DFT results

Formula & Space group & Theory & Remark & Result \\
\hline
orthorhombic HgCdSeTe & Pmm2, #25 & PBE & - & volume of the conventional unit cell 132.7 Å³; number of atoms in the cell 4 \\
Rb2SnP2 & Ibam & r²SCAN+rVV10 & - & volume of the conventional unit cell (Z = 4) 670.2 Å³; volume per atom 33.51 Å³ \\
fcc rhodium & - & PBE & - & volume of the conventional unit cell 56.17 Å³; number of atoms in the cell 4 \\
rhombohedral Ti2Mn3Fe & R-3m, #166 & r2SCAN & - & volume of the conventional unit cell (hexagonal axes, 18 atoms) 238.5 Å³; volume per atom 13.25 Å³ \\
NdCoSi3 & I4mm & r2SCAN & - & volume of the conventional unit cell 162.3 Å³; number of formula units Z 2 \\
orthorhombic AlTaO4 (aluminum tantalate) & Cmc2_1, #36 & PBE & - & volume of the conventional unit cell (24 atoms) 294.1 Å³; volume per atom 12.25 Å³ \\
orthorhombic Y4Pt3Zn & Imm2, #44 & r2SCAN & - & volume of the conventional unit cell 361.8 Å³; number of atoms in the cell 16 \\
Mg3La3Cu2AuZn3 & Imm2 & r2SCAN & - & volume of the conventional unit cell 517.5 Å³; number of atoms in the cell 24 \\
BaAg2Pb2 & I4/mmm & optB86b-vdW & - & volume of the conventional unit cell (10 atoms) 286.5 Å³; volume per atom 28.65 Å³ \\
monoclinic Ba2Ca4SeTe5 & C2/m, #12 & HSE06 & - & volume of the conventional unit cell 841.2 Å³; number of atoms in the cell 24 \\
monoclinic Sr2Mg2ZnAu3Al4 & Cm, #8 & r2SCAN & - & volume of the conventional unit cell (Z = 2) 517.2 Å³ \\
LaTaO2Te2 & R-3m & PBEsol & - & volume of the conventional unit cell (hexagonal axes) 353.5 Å³; number of formula units Z 3 \\
cubic NaCdIrH6 & F-43m, #216 & HISS+SOC & - & volume of the conventional unit cell 333.1 Å³; number of atoms in the cell 36 \\
HfGeSi4N8 & Pm & GFN1-xTB (tight binding) & - & volume of the conventional unit cell 170.5 Å³; number of formula units Z 1 \\
HfZr2C3 & P3m1 & PBEsol & - & volume of the conventional unit cell 95.40 Å³; number of formula units Z 1 \\
orthorhombic Nb2CuAl & Pmmm, #47 & PET-OMat-S (machine-learned potential) & - & volume of the conventional unit cell (Z = 1) 64.18 Å³ \\
triclinic Mg3Zn3S2Se2Te2 & P1, #1 & r2SCAN & - & volume of the conventional unit cell 303.2 Å³; number of formula units Z 1; volume per atom 25.27 Å³ \\
monoclinic HgSi2O5 & P2_1/c, #14 & r2SCAN & - & volume of the conventional unit cell (Z = 4) 485.1 Å³ \\
CaAg2SiSeS3 & P1 & LDA & doubtful: it relaxed to a cell whose proportions differ from the given one's by over 8% & volume of the conventional unit cell 164.3 Å³; number of formula units Z 1; volume per atom 20.53 Å³ \\
hexagonal HfWN2 & P-6m2, #187 & PBEsol & - & volume of the conventional unit cell 43.09 Å³; number of atoms in the cell 4 \\
tetragonal Pd4Hg4CdTe & P-4m2, #115 & r²SCAN+rVV10 & - & volume of the conventional unit cell (Z = 1) 200.4 Å³; volume per atom 20.04 Å³ \\
tetragonal ZrVSn & P4/nmm, #129 & LDA & - & volume of the conventional unit cell (6 atoms) 111.1 Å³ \\
Hf5CN4 & I4/m & LDA & - & volume of the conventional unit cell 226.3 Å³; number of formula units Z 2 \\
rhombohedral GaAl7P8 & R3m, #160 & PBEsol & - & volume of the conventional unit cell (hexagonal axes) 980.6 Å³; number of formula units Z 3 \\
monoclinic Al2InGaTeSe3 & Cm, #8 & PET-OMAD-S+D3(BJ) (machine-learned potential) & - & volume of the conventional unit cell 407.7 Å³; number of atoms in the cell 16 \\
tetragonal CaVMnP2 & I-4m2, #119 & r2SCAN & - & volume of the conventional unit cell 176.6 Å³; number of formula units Z 2; volume per atom 17.66 Å³ \\
GdN & Fm-3m & PBE & - & volume of the conventional unit cell 123.8 Å³; number of atoms in the cell 8 \\
monoclinic CaBiO3 & P2_1/c, #14 & r²SCAN+D3(BJ) & - & volume of the conventional unit cell (20 atoms) 284.1 Å³ \\
trigonal ScAlTeO6 & P-31c, #163 & r2SCAN & - & volume of the conventional unit cell 194.8 Å³; number of atoms in the cell 18; volume per atom 10.82 Å³ \\
tetragonal Cu2InGaTe4 & I-4, #82 & PET-OMAD-S (machine-learned potential) & - & volume of the conventional unit cell 453.2 Å³; number of formula units Z 2; volume per atom 28.33 Å³ \\
rhombohedral In8Se7S & R3m, #160 & MACE-MPA-0+D3(BJ) (machine-learned potential) & - & volume of the conventional unit cell (hexagonal axes) 1437 Å³; number of formula units Z 3 \\
orthorhombic MoGe2 (molybdenum digermanide) & Fddd, #70 & CHGNet 0.3.0 (machine-learned potential) & - & volume of the conventional unit cell (24 atoms) 370.1 Å³ \\